First-principles data

tetragonal TiOS (I4/m) was studied in r2SCAN+rVV10, where its volume of the conventional unit cell (24 atoms) equals 361.4 Å³.
tetragonal SnO2 (tin dioxide) (P42/nmc) was studied in PBE+U, where its cell volume V (6 atoms) equals 72.76 Å³.